First-principles data

[rVV10] MgTeMoO6 (space group P21212), nanosheet, 1 monolayer: energy of cleavage = 0.54 J m⁻²
[r2SCAN+D3(BJ)] silicon monosulfide (SiS) (space group Cmc21), nanosheet, layer count 4: energy of cleavage = 0.27 J m⁻²
[r2SCAN+rVV10] CoTeS (space group P3m1), nanosheet, 1 monolayer: energy of cleavage = 0.57 J m⁻²
[rVV10] TeSe2 (space group C2), nanosheet, layer count 2: energy of cleavage = 0.52 J m⁻²
[r2SCAN+D3(BJ)] Hf2TiS5Se (space group Cm), nanosheet, layer count 2: energy of cleavage = 0.38 J m⁻²
[DFT-LDA] gray As (space group R-3m), sheet, 2 layers (remark: doubtful): energy of cleavage = 0.63 J m⁻²
[r2SCAN+D3(BJ)] PdZrWSe6 (space group Cm), nanosheet, layer count 2: energy of cleavage = 0.49 J m⁻²
[rVV10] HfTiSe2Te2 (space group Cm), nanosheet, layer count 3: energy of cleavage = 0.44 J m⁻²
[r2SCAN+rVV10] Ge4SSe3 (space group P21/m), nanosheet, layer count 3: energy of cleavage = 0.47 J m⁻²
[r2SCAN+D3(BJ)] PtSe2Br2 (space group C2/m), nanosheet, layer count 3: energy of cleavage = 0.33 J m⁻²
[rVV10] NbW4S10 (space group Cm), nanosheet, 1 monolayer: energy of cleavage = 0.49 J m⁻²
[HSE06+D3] NbSe2Cl2 (space group P-1), nanosheet, 1 monolayer: energy of cleavage = 0.20 J m⁻²
[rev-vdW-DF2] Hf2S3Te (space group Pm), nanosheet, layer count 2: energy of cleavage = 0.32 J m⁻²
[rVV10] TaSn4S5Se5 (space group Cm), nanosheet, 1 monolayer: energy of cleavage = 0.35 J m⁻²
[r2SCAN+D3(BJ)] alpha-zirconium diiodide, nanosheet, 1 monolayer: energy of cleavage = 0.27 J m⁻²
[r2SCAN+D3(BJ)] 2H-tungsten disulphide, nanosheet, layer count 3: energy of cleavage = 0.49 J m⁻²
[DFT-LDA] aluminium selenide (Al2Se3) (space group P3m1), nanosheet, 1 monolayer: energy of cleavage = 0.24 J m⁻²
[rVV10] NbFeSe2 (space group P21/c), nanosheet, layer count 2: energy of cleavage = 0.48 J m⁻²
[r2SCAN+D3(BJ)] NbSn2PtS8 (space group P2/m), nanosheet, layer count 2: energy of cleavage = 0.32 J m⁻²
[rVV10] NbS2F2 (space group P-1), nanosheet, 1 monolayer: energy of cleavage = 0.31 J m⁻²
[rVV10] MnTeMoO6 (space group P21212), sheet, 2 layers (remark: not the ground state): energy of cleavage = 0.58 J m⁻²
[r2SCAN+D3(BJ)] InGaSe3 (space group C2/m), sheet, 1 layer: energy of cleavage = 0.31 J m⁻²
[r2SCAN+D3(BJ)-ATM] USeO5 (space group P21/m), nanosheet, layer count 2: energy of cleavage = 0.38 J m⁻²
[PET-OMat-S+D3(BJ) (machine-learned potential)] scandium oxyiodide (ScOI) (space group C2/m), nanosheet, layer count 2: energy of cleavage = 0.27 J m⁻²
[rVV10] Ti2SiAsTe2 (space group P-4m2), sheet, 2 layers (remark: doubtful): energy of cleavage = 0.47 J m⁻²
[HSE06+D3] ZnAs2F12 (space group P-1), nanosheet, layer count 2: energy of cleavage = 0.14 J m⁻²
[r2SCAN+D3(BJ)] Ag2RuBr6 (space group R-3), nanosheet, layer count 2: energy of cleavage = 0.28 J m⁻²
[rVV10] WSTe (space group Pmma), nanosheet, 1 monolayer: energy of cleavage = 0.46 J m⁻²
[r2SCAN+D3(BJ)] AsSe2 (space group C2), nanosheet, 1 monolayer: energy of cleavage = 0.30 J m⁻²
[rVV10] NiSe2 (space group P-3m1), sheet, 5 layers: energy of cleavage = 0.72 J m⁻²
[PET-MAD-S 1.6+D3(BJ) (machine-learned potential)] SbSeCl (space group P63mc), nanosheet, layer count 3: energy of cleavage = 0.33 J m⁻²